Calculated properties

As measured, BaCuSi4O10 (P4/ncc) has a density of 3.57 g/cm³ (effenbergerite, measured specific gravity, natural mineral). DFT-r2SCAN predicts that BaCuSi$_{4}$O$_{10}$ (Han blue) [P4/ncc, #130] has an energy above hull of 4 meV/atom, a cohesive energy of 6.13 eV/atom and a density of 3.47 g/cm³.
DFT-r2SCAN gives Na$_{2}$LiTlF$_{6}$ [P2$_{1}$/c, #14] an energy above hull of 28 meV/atom, a cohesive energy of 3.74 eV/atom, a density of 4.93 g/cm³ and a formation energy with spin-orbit coupling of -2.619 eV/atom.
DFT-r2SCAN predicts that Ti$_{2}$ON$_{2}$ [P1, #1] has an energy above hull of 62 meV/atom, a cohesive energy of 6.49 eV/atom and a density of 4.43 g/cm³.
DFT-r2SCAN gives Rb3WO3F3 [R3] an energy above hull of 0.0 meV/atom, a cohesive energy of 4.88 eV/atom, a density of 4.76 g/cm³ and a formation energy with spin-orbit coupling of -2.736 eV/atom.
r2SCAN+rVV10 gives DyPaSe$_{4}$ [C2/m, #12] (remark: 4f levels left out) an energy above hull of 24 meV/atom and a density of 6.54 g/cm³.
r2SCAN+U predicts that Zn$_{2}$MnO$_{4}$ [P4$_{3}$22, #95] has an energy above hull of 0.0 meV/atom and a density of 5.74 g/cm³.
r2SCAN+rVV10 gives C$_{7}$H$_{3}$NF$_{2}$ [P-1, #2] an energy above hull of 376 meV/atom, a cohesive energy of 5.42 eV/atom and a density of 1.63 g/cm³.
r2SCAN+rVV10 predicts that LiSrBr$_{3}$ [C2/c, #15] has an energy above hull of 47 meV/atom, a cohesive energy of 3.71 eV/atom and a density of 3.71 g/cm³.
DFT-r2SCAN predicts that TlCuNpS$_{3}$ [Cmcm, #63] has an energy above hull of 0.0 meV/atom, a cohesive energy of 4.43 eV/atom and a density of 6.95 g/cm³.
r2SCAN+rVV10 gives CsSbTe2 [P21/c] an energy above hull of 0.0 meV/atom, a cohesive energy of 2.79 eV/atom, a density of 5.12 g/cm³ and a formation energy with spin-orbit coupling of -0.638 eV/atom.
r2SCAN+U predicts that NH$_{4}$MoO$_{3}$(IO$_{3}$) [Pna2$_{1}$, #33] has an energy above hull of 155 meV/atom, a density of 3.80 g/cm³ and a formation energy with spin-orbit coupling of -0.971 eV/atom.
r2SCAN+rVV10 predicts that Rb$_{4}$AuOI [Cmcm, #63] has an energy above hull of 35 meV/atom, a cohesive energy of 2.67 eV/atom, a density of 4.33 g/cm³ and a formation energy with spin-orbit coupling of -1.013 eV/atom.
r2SCAN+rVV10 gives C$_{4}$H$_{4}$N$_{4}$Cl$_{2}$ [P2$_{1}$/c, #14] an energy above hull of 189 meV/atom, a cohesive energy of 4.58 eV/atom and a density of 1.87 g/cm³.
DFT-r2SCAN predicts that Na$_{3}$GaP$_{2}$ [Ibam, #72] has an energy above hull of 0.0 meV/atom, a cohesive energy of 2.68 eV/atom and a density of 2.46 g/cm³.
r2SCAN+rVV10 predicts that BaAgP [P6$_{3}$/mmc, #194] has an energy above hull of 0.0 meV/atom, a cohesive energy of 3.87 eV/atom and a density of 5.95 g/cm³.
r2SCAN+rVV10 gives C10H8Br4N2Pt [Pc] an energy above hull of 223 meV/atom, a cohesive energy of 4.81 eV/atom, a density of 3.25 g/cm³ and a formation energy with spin-orbit coupling of -0.109 eV/atom.
r2SCAN+U gives CaCoAs$_{2}$O$_{7}$ [P2$_{1}$/c, #14] an energy above hull of 11 meV/atom and a density of 4.16 g/cm³.
r2SCAN+U+rVV10 gives Na$_{2}$CeTiCl$_{8}$ [P2/m, #10] an energy above hull of 47 meV/atom and a density of 2.77 g/cm³.
DFT-r2SCAN predicts that Na2Cu2NpS4 [C2/m] has an energy above hull of 0.0 meV/atom, a cohesive energy of 4.15 eV/atom and a density of 4.98 g/cm³.
r2SCAN+rVV10 gives Br₈CsSbZn₂ [R3̄] an energy above hull of 41 meV/atom, a cohesive energy of 2.63 eV/atom, a density of 4.47 g/cm³ and a formation energy with spin-orbit coupling of -1.057 eV/atom.
DFT-r2SCAN predicts that Ca$_{3}$Ta$_{4}$O$_{12}$F$_{2}$ [R-3m, #166] has an energy above hull of 21 meV/atom, a cohesive energy of 6.93 eV/atom, a density of 6.30 g/cm³ and a formation energy with spin-orbit coupling of -3.404 eV/atom.
r2SCAN+rVV10 gives Fr$_{5}$AuO$_{2}$Te [P4/mmm, #123] an energy above hull of 0.0 meV/atom, a density of 6.77 g/cm³ and a formation energy with spin-orbit coupling of -1.137 eV/atom.
r2SCAN+rVV10 predicts that C11H12F2N4O3 [P21] has an energy above hull of 290 meV/atom, a cohesive energy of 4.80 eV/atom and a density of 1.66 g/cm³.
DFT-r2SCAN gives LiNbFeSn [F-43m, #216] an energy above hull of 127 meV/atom, a cohesive energy of 4.09 eV/atom, a density of 7.95 g/cm³ and a formation energy with spin-orbit coupling of -0.107 eV/atom.
r2SCAN+U gives Ra$_{2}$NiPuO$_{6}$ [Fm-3m, #225] an energy above hull of 0.0 meV/atom and a density of 9.51 g/cm³.
r2SCAN+U predicts that Sr$_{16}$Cu$_{8}$O$_{23}$ [P-1, #2] has an energy above hull of 13 meV/atom and a density of 5.43 g/cm³.
r2SCAN+U predicts that YCrWO$_{6}$ [P-31c, #163] has an energy above hull of 36 meV/atom and a density of 6.38 g/cm³.
DFT-r2SCAN predicts that AcCrO4Br [C2/m] has an energy above hull of 0.0 meV/atom, a cohesive energy of 5.33 eV/atom, a density of 5.03 g/cm³ and a formation energy with spin-orbit coupling of -2.509 eV/atom.
DFT-r2SCAN gives CuMg(SO$_{4}$)$_{2}$ [P2$_{1}$/c, #14] an energy above hull of 0.0 meV/atom, a cohesive energy of 4.54 eV/atom and a density of 3.36 g/cm³.
r2SCAN+U predicts that Ba3MnRu2O9 [P-3m1] has an energy above hull of 0.0 meV/atom and a density of 6.77 g/cm³.
r2SCAN+U+rVV10 predicts that Cs2SrTiCl6 [Fm-3m] has an energy above hull of 11 meV/atom and a density of 3.32 g/cm³.
r2SCAN+rVV10 predicts that CoAt$_{2}$ [I-42d, #122] has an energy above hull of 0.0 meV/atom, a density of 7.01 g/cm³ and a formation energy with spin-orbit coupling of 0.076 eV/atom.